Compound, Symmetry, System, Functional, Remark, Conduction band minimum below the vacuum level [eV]
Ba2O7V2, C2/m, "(010) slab, Ba-terminated, with 2 O beneath, from the bulk band edges", r²SCAN, -, 1.4
Al2Ga3NP4, -, "(010) film, slab thickness of about 8 Å, indexed in the ordered cell, P atoms nearest the surface replaced with Sb", GGA-PBEsol, -, 3.9
rocksalt CrN, -, "(311) slab, terminated by a half layer of N, with Cr beneath, from the bulk band edges", r²SCAN, -, 4.7
Ag2Cr2MnSe6, C2/m, "(13-1) slab, AgSe3-terminated, with MnCr2 beneath, from the bulk band edges", r²SCAN, -, 5.2
LaAuO, P4/nmm, "(101) surface, 14.1 Å film", LDA, -, 3.8
Rb2PdSSe, Cmc21, "(100) surface, 3.7 Å film", HSE, -, 1.8
In2S3, P21/m, "(100) slab, d_slab = 12.4 Å", HISS, -, 5.7
12H-CdI2, P-3m1, "sheet, 1 layer", HSE06+D3, -, 3.5
RuGa2, Fddd, "(010) surface, ending in Ga over Ru, from the bulk band edges", r²SCAN, -, 4.3
AgO8V3, P21/m, "(10-1) slab, terminated by a half layer of Ag, with O beneath, from the bulk band edges", r²SCAN, -, 5.1
InGaSTe, R3m, "sheet, 3 layers", LDA, doubtful, 5.8
tetragonal S2Si, I-42d, "(101) slab, terminated by a half layer of S, with S and Si beneath, from the bulk band edges", r²SCAN, -, 4.5
AgAlCdTe3, Cm, "(010) slab, AgAlCdTe3-terminated, with AgAlCdTe3 beneath, from the bulk band edges", HSE, -, 4.0
Cl18Nb6Tl2V, R-3, "(10-11) slab, Cl-terminated, with 2 Cl beneath, from the bulk band edges", HSE, -, 3.8
BrF6HgP, P1, "sheet, number of layers: 1", vdW-DF3-opt2, doubtful, 7.8
C2CoO6Sr, P-1, "(011) slab, O-terminated, with O and C beneath, from the bulk band edges", r2SCAN+U, -, 2.3
Ca2O8Ti3, C2/m, "(100) slab, Ca-terminated, with 4 O beneath, from the bulk band edges", HSE, -, 0.1
Al3Cl12Tb, P3112, "(10-12) slab, Cl-terminated, with 2 Cl beneath, from the bulk band edges", r2SCAN+rVV10, 4f levels left out, 3.7
B2MgO6Sr2, C2/m, "(001) slab, Sr-terminated, with 2 O beneath, from the bulk band edges", r²SCAN, -, -1.1
Mg4N12P6Se, I-43m, "(211) slab, terminated by a half layer of N, with 2 P beneath, from the bulk band edges", HSE, -, 1.6
BCuSSe, Cc, "(20-1) slab, CuS-terminated, with B beneath, from the bulk band edges", HSE, -, 3.1
FInO3Se, P-1, "(001) slab, d_slab = 13.1 Å", r²SCAN, -, 3.6
HMgNa3O8P2, P-1, "(010) slab, terminated by a half layer of NaMg, with 2 O beneath, from the bulk band edges", HSE, -, -0.1
Na3OS3V, Cmc21, "(100) slab, Na-terminated, with S beneath, from the bulk band edges", r²SCAN, -, 3.4